Simulation summary

* MoTa3V8 (P3m1, No. 156): DFT-r2SCAN unit cell volume 176.6 Å³, number of formula units Z 1, volume per atom 14.72 Å³
* F3Ga (Pm-3m, No. 221): DFT-r2SCAN unit cell volume 53.16 Å³, number of atoms in the cell 4
* N2O6Sr (Pa-3, No. 205): rVV10 unit cell volume 470.9 Å³, number of atoms in the cell 36, volume per atom 13.08 Å³
* GaGe2O7Sc (C2, No. 5): SevenNet-l3i5 (machine-learned potential) unit cell volume (22 atoms) 267.4 Å³
* ReSc2 (Cmcm, No. 63): DFT-r2SCAN unit cell volume (Z = 4) 238.1 Å³, volume per atom 19.84 Å³
* Ba2NbO6Tl (R-3, No. 148): DFT (LDA) unit cell volume (hexagonal axes, Z = 3) 433.8 Å³
* N2WZr (R-3m, No. 166): PW91 unit cell volume (hexagonal axes, 12 atoms) 133.6 Å³
* O4Sc6Te (C2/m, No. 12): r2SCAN+rVV10 unit cell volume (Z = 2) 318.4 Å³
* Al3As2CuTe2 (P-4m2, No. 115): DFT (LDA) unit cell volume 193.2 Å³, number of formula units Z 1
* CuPt-ordered In2PAs (R3m): optB86b-vdW unit cell volume (hexagonal axes) 329.3 Å³, number of formula units Z 3
* MgPdCuAg (F-43m): DFT-r2SCAN unit cell volume (16 atoms) 240.5 Å³
* AuPt (R-3m, No. 166): DFT-PBE unit cell volume (hexagonal axes) 100.9 Å³, number of atoms in the cell 6
* MgSeSnTe (P3m1, No. 156): rVV10 unit cell volume (8 atoms) 262.2 Å³
* Ce2CrO2P2Rh (P-4m2, No. 115): DFT-r2SCAN unit cell volume (8 atoms) 130.4 Å³
* InNbO4 (C2/m, No. 12): DFT-PBEsol unit cell volume (24 atoms) 341.7 Å³
* Bi2Ge3Te6 (R3m): r2SCAN+rVV10 unit cell volume (hexagonal axes, Z = 3) 1007 Å³
* NiGa2Se4 (I-42m): DFT-PBE unit cell volume (Z = 2) 341.1 Å³, volume per atom 24.36 Å³
* PrRh2H7 (Cmmm): DFT-r2SCAN unit cell volume 171.8 Å³, number of atoms in the cell 20
* CuAl2AsS2 (I-4m2): WC unit cell volume (12 atoms) 236.2 Å³
* zincblende Si0.5Ge0.5: DFT-PBE unit cell volume 176.8 Å³, number of atoms in the cell 8
* BiCsO3 (Pm-3m, No. 221): PET-OMat-S (machine-learned potential) unit cell volume 86.41 Å³, number of formula units Z 1
* As3GaIn4P2 (Imm2, No. 44): MACE-MPA-0 (machine-learned potential) unit cell volume 545.8 Å³, number of formula units Z 2
* AgAu2Pd4 (C2/c, No. 15): DFT-PBEsol unit cell volume 433.5 Å³, number of formula units Z 4
* AgBaGaPd (R3m, No. 160): TPSS unit cell volume (hexagonal axes) 299.1 Å³, number of formula units Z 3
* hexagonal diamond Si (P63/mmc): r2SCAN+rVV10 unit cell volume 80.08 Å³, number of atoms in the cell 4
* C6Si5Ti (P3m1, No. 156): GFN1-xTB (tight binding) unit cell volume (Z = 1) 135.4 Å³, volume per atom 11.28 Å³
* LaPd5 (P6/mmm, No. 191): DFT-r2SCAN unit cell volume (Z = 1) 110.8 Å³
* SbNO (Cc): DFT-r2SCAN unit cell volume 241.4 Å³, number of atoms in the cell 12
* LaRh2In3 (P6/mmm): PET-OMat-S (machine-learned potential) unit cell volume 132.5 Å³, number of formula units Z 1
* Al3O6Sc (P-3m1, No. 164): PET-MAD-S 1.6 (machine-learned potential) unit cell volume 97.19 Å³, number of formula units Z 1
* Ga2Y (P6/mmm, No. 191): AM05 unit cell volume 60.54 Å³, number of formula units Z 1, volume per atom 20.18 Å³
* W3Zr5 (P4/mmm, No. 123): DFT-r2SCAN unit cell volume (8 atoms) 160.2 Å³, volume per atom 20.03 Å³